Computed values

r²SCAN+rVV10 gives L21 Cu$_{2}$MnIn a volume of the conventional unit cell (16 atoms) of 231.7 Å³.
DFT (LDA) predicts that Ge$_{3}$S$_{5}$Te (P31m) has a cell volume V (9 atoms) of 182.3 Å³.
MACE-MPA-0 (machine-learned potential) predicts that ordered HgS$_{0.8}$Se$_{0.2}$ (R3m) has a unit cell volume (hexagonal axes, 30 atoms) of 836.6 Å³.
PET-OMat-S (machine-learned potential) predicts that NbNiAl$_{2}$ (P4/mmm) has a unit cell volume of 57.51 Å³, a number of formula units Z of 1 and a volume per atom of 14.38 Å³.
PBE+U gives Eu$_{3}$Pd$_{4}$Ge$_{2}$Si$_{2}$ (Immm) a unit-cell volume (Z = 2) of 473.7 Å³.
DFT-HSE06 gives LiBaAl$_{3}$N$_{4}$ (P$\bar{1}$) a volume of the conventional unit cell of 431.3 Å³ and a number of formula units Z of 4.
DFT-PBEsol predicts that CaMg3In4 (P4/mmm) has a unit cell volume (8 atoms) of 187.4 Å³.
DFT-r2SCAN gives GdRuC (P-6m2) a volume of the unit cell of 47.46 Å³ and a number of atoms in the cell of 3.
DFT-r2SCAN predicts that Li$_{2}$HgSiS$_{2}$Se$_{2}$ (Ama2) has a cell volume (32 atoms) of 725.7 Å³.
DFT-PBEsol gives Hf$_{2}$N$_{2}$Se (P6$_{3}$/mmc) a unit-cell volume of 145.6 Å³ and a number of formula units Z of 2.
PET-OMat-S (machine-learned potential) predicts that Hf$_{2}$GaN (R$\bar{3}$m) has a unit cell volume (hexagonal axes, 12 atoms) of 187.2 Å³.
DFT-HSE06 gives Y$_{4}$AsS$_{3}$ (I4/mmm) a unit cell volume (16 atoms) of 348.6 Å³.
HSE06+D3 predicts that MgSO4·H2O (C2/c) has a unit cell volume of 348.5 Å³ and a number of atoms in the cell of 36.
DFT-PBEsol gives Ca$_{3}$S$_{2}$F$_{2}$ (R$\bar{3}$m) a cell volume (hexagonal axes, 21 atoms) of 387.7 Å³.
DFT-PBEsol gives Sc$_{2}$AlN$_{3}$ (C2/m) a cell volume (Z = 4) of 248.1 Å³.
DFT-r2SCAN gives LaAsO (P2$_{1}$/m) a conventional cell volume of 124.2 Å³, a number of formula units Z of 2 and a volume per atom of 20.70 Å³.
r²SCAN+rVV10 predicts that ReMo$_{3}$Se$_{8}$ (Imm2) has a cell volume V of 496.2 Å³ and a number of formula units Z of 2.
optB88-vdW predicts that BaMg$_{2}$BiAs (C2/m) has a volume of the unit cell (Z = 4) of 633.5 Å³ and a volume per atom of 31.67 Å³.
DFT-r2SCAN gives Na$_{2}$TcF$_{6}$ (P4$_{2}$/mnm) a unit-cell volume of 251.1 Å³ and a number of formula units Z of 2.
DFT-r2SCAN gives TiRuRhZn (F$\bar{4}$3m) a unit cell volume of 221.6 Å³ and a number of atoms in the cell of 16.
DFT-HSE06 predicts that TlCu$_{3}$O$_{2}$ (P$\bar{3}$m1) has a unit cell volume (6 atoms) of 107.6 Å³.
mBEEF predicts that TiNbN2 (P4/mmm) has a volume of the unit cell of 40.19 Å³ and a number of atoms in the cell of 4.
DFT-PBE gives Cs$_{2}$PbO$_{3}$ (Cmc2$_{1}$) a unit cell volume of 566.7 Å³ and a number of formula units Z of 4.
DFT-r2SCAN predicts that U$_{4}$Tc$_{7}$Si$_{6}$ (Im$\bar{3}$m) has a cell volume (34 atoms) of 551.1 Å³.
MACE-MPA-0 (machine-learned potential) gives Fe$_{4}$Al$_{3}$Si (P4/mmm) a cell volume V of 90.12 Å³ and a number of formula units Z of 1.
PET-OMat-S (machine-learned potential) gives Zr$_{2}$Mo (C2/m) a cell volume (6 atoms) of 122.2 Å³.
vdW-DF-cx gives barium hexaboride (Pm$\bar{3}$m) a cell volume (Z = 1) of 77.14 Å³.
r²SCAN+U gives Fe$_{3}$AlO$_{6}$ (Pna2$_{1}$) a conventional cell volume (Z = 4) of 414.0 Å³.
DFT-PBEsol gives CuAl3 (P4/nmm) a volume of the unit cell of 117.5 Å³ and a number of atoms in the cell of 8.
DFT-HSE06 predicts that AcLuTe$_{3}$ (Cmcm) has a conventional cell volume (20 atoms) of 687.6 Å³.
DFT-r2SCAN predicts that Rb$_{4}$SnO$_{4}$ (P2$_{1}$2$_{1}$2$_{1}$) has a unit cell volume (Z = 4) of 824.8 Å³.
MACE-MPA-0 (machine-learned potential) gives α-titanium monoxide a cell volume of 217.1 Å³ and a number of formula units Z of 10.